triclinic TiFeBi₂O₆ in P1 by r2SCAN+U (remark: without LO-TO splitting) -> top optical phonon 682 cm⁻¹
hexagonal GaLuO₃ in P6₃/mmc by r2SCAN (remark: without LO-TO splitting) -> top optical phonon 719 cm⁻¹
tetragonal Sn₁₃C in I4̄m2 by PET-OMat-S (machine-learned potential) (remark: without LO-TO splitting) -> top optical phonon 307 cm⁻¹
orthorhombic AuPtRhTi in Pmmm by r2SCAN (remark: without LO-TO splitting) -> top optical phonon 207 cm⁻¹